DFT results

Crystal, Space group, System, Theory, Result
BiMnVO5, P-1, vanadium 2p3/2 core state, r2SCAN+U, binding energy from the valence band top 517.68 eV
β-CrAsO4, -, "arsenic 3d core state, reference: arsenic, in space group 166", r2SCAN meta-GGA, binding energy from the valence band top 43.01 eV; binding energy shift 1.31 eV; initial state part of the shift 0.12 eV; screening part of the shift 1.19 eV
Lu2Si2O7, C2/m, O 1s core level, HSE06 hybrid DFT, binding energy from the valence band top 527.14 eV
delafossite CuNbN2, -, copper 2p3/2 core state, HSE06 hybrid DFT, binding energy from the valence band top 929.54 eV
hexagonal delafossite CuScO2, -, scandium 2p3/2 core state, HSE06 hybrid DFT, binding energy from the valence band top 399.34 eV
ordered W0.25Mo0.75Se2, P-6m2, selenium 3d5/2 core state, HSE06 hybrid DFT, binding energy from the valence band top 53.38 eV
Ge(SeO3)2, P21/c, selenium 3d5/2 core state, HSE06 hybrid DFT, binding energy from the valence band top 55.48 eV
Bi2Si3O9, P63/m, bismuth 4f7/2 core state, HSE06 hybrid DFT, binding energy from the valence band top 155.64 eV
3R-MoS2, R3m, "S 2p core level, reference: 2H-TaS2, in space group 194", r2SCAN meta-GGA, binding energy from the valence band top 161.81 eV; binding energy shift 1.00 eV; initial state part of the shift 0.84 eV; screening part of the shift 0.16 eV
Sr4PdO6, R-3c, oxygen 1s core state, HSE06 hybrid DFT, binding energy from the valence band top 526.31 eV
Bi2O2Se, I4/mmm, "selenium 3d core state, reference: 2H-NbSe2, in space group 194", r2SCAN meta-GGA, binding energy from the valence band top 52.19 eV; binding energy shift -0.91 eV; initial state part of the shift -1.14 eV; screening part of the shift 0.23 eV
orthorhombic BaGeO3, -, oxygen 1s core state, HSE06 hybrid DFT, binding energy from the valence band top 526.72 eV
alpha-Al4SiC4, -, "silicon 2p core state, reference: silicon, in space group 227", r2SCAN meta-GGA, binding energy from the valence band top 99.86 eV; binding energy shift 1.07 eV; initial state part of the shift 0.40 eV; screening part of the shift 0.67 eV
ε-InSe, -, selenium 3d5/2 core state, HSE06 hybrid DFT, binding energy from the valence band top 53.10 eV
infinite-layer CaCuO2, -, calcium 2p3/2 core state, HSE06 hybrid DFT, binding energy from the valence band top 343.37 eV
ordered In0.125Ga0.875Sb, F-43m, indium 3d5/2 core state, HSE06 hybrid DFT, binding energy from the valence band top 441.45 eV
Ag2SiS3, P21/c, "silver 3d core state, reference: silver, in space group 225", r2SCAN meta-GGA, binding energy from the valence band top 367.52 eV; binding energy shift -0.78 eV; initial state part of the shift -1.79 eV; screening part of the shift 1.01 eV
Mg2CdSe3, Cc, "cadmium 3d core state, reference: cadmium, in space group 194", r2SCAN meta-GGA, binding energy from the valence band top 403.96 eV; binding energy shift -1.24 eV; initial state part of the shift -2.42 eV; screening part of the shift 1.18 eV
Zn4Se3S, R3m, "Zn 2p core level, reference: zinc, in space group 194", r2SCAN meta-GGA, binding energy from the valence band top 1021.26 eV; binding energy shift -0.54 eV; initial state part of the shift -1.72 eV; screening part of the shift 1.18 eV
ZnInAsTe, R3m, "zinc 2p core state, reference: zinc, in space group 194", r2SCAN meta-GGA, binding energy from the valence band top 1021.54 eV; binding energy shift -0.26 eV; initial state part of the shift -1.04 eV; screening part of the shift 0.79 eV
Ba3Lu4O9, R32, "oxygen 1s core state, reference: IrO2, in space group 136", r2SCAN meta-GGA, binding energy from the valence band top 527.77 eV; binding energy shift -2.23 eV; initial state part of the shift -3.73 eV; screening part of the shift 1.50 eV
La2Zr2O7 pyrochlore, -, oxygen 1s core state, HSE06 hybrid DFT, binding energy from the valence band top 526.03 eV
α-Ga2O3, -, "oxygen 1s core state, reference: IrO2, in space group 136", r2SCAN meta-GGA, binding energy from the valence band top 528.27 eV; binding energy shift -1.73 eV; initial state part of the shift -3.48 eV; screening part of the shift 1.75 eV
Sn3GeO8, Immm, "O 1s core level, reference: IrO2, in space group 136", r2SCAN meta-GGA, binding energy from the valence band top 528.73 eV; binding energy shift -1.27 eV; initial state part of the shift -2.98 eV; screening part of the shift 1.71 eV
Ga2GeO5, Pnnm, oxygen 1s core state, HSE06 hybrid DFT, binding energy from the valence band top 527.29 eV
SrO2, Pnma, strontium 3d5/2 core state, HSE06 hybrid DFT, binding energy from the valence band top 130.35 eV
trirutile ZnTa2O6, -, zinc 2p3/2 core state, HSE06 hybrid DFT, binding energy from the valence band top 1016.21 eV
CaYO(BO3), Pnma, B 1s core level, HSE06 hybrid DFT, binding energy from the valence band top 188.17 eV
kesterite Ag2ZnSiSe4, -, "selenium 3d core state, reference: 2H-NbSe2, in space group 194", r2SCAN meta-GGA, binding energy from the valence band top 53.76 eV; binding energy shift 0.66 eV; initial state part of the shift -0.04 eV; screening part of the shift 0.70 eV
Bi2GeTe4, R-3m, Te 3d5/2 core level, HSE06 hybrid DFT, binding energy from the valence band top 569.02 eV
stannite Cu2HgGeS4, -, "sulfur 2p core state, reference: 2H-TaS2, in space group 194", r2SCAN meta-GGA, binding energy from the valence band top 162.16 eV; binding energy shift 1.35 eV; initial state part of the shift 1.09 eV; screening part of the shift 0.25 eV
cubic PbZrO3, -, "lead 4f core state, reference: lead, in space group 225", r2SCAN meta-GGA, binding energy from the valence band top 136.98 eV; binding energy shift 0.08 eV; initial state part of the shift -1.37 eV; screening part of the shift 1.45 eV